Calculated properties

DFT (r2SCAN) predicts that CuBe2GaSe4 (I-42m) has a mean on site force constant (Cu) of 79 N/m, a mean on site force constant (Be) of 105 N/m, a mean on site force constant (Ga) of 170 N/m and a mean on site force constant (Se) of 159 N/m.
DFT (PBEsol) gives Ga substituting for Fe in FeCo2Ni (P4/mmm) (1 in 8) a density of states within about 0.4 eV of the Fermi level of 1.052 states/eV per atom, a spin polarisation near the Fermi level of -40.89 %, a net spin moment of the cell of 46.8 μB and a largest spin moment on one atom of 2.574 μB.
r²SCAN+rVV10 gives BeCu2GeTe4 (I-4, No. 82) (temperature: 300 K) a frequency below which heat is carried (50%) of 36 cm-1 and a frequency below which heat is carried (90%) of 76 cm-1.
DFT (r2SCAN) gives CrRuIr2 (Pmm2) a quadrupole coupling size (Ru) of 24.9 MHz and a highest NQR line (Ru) of 7.08 MHz.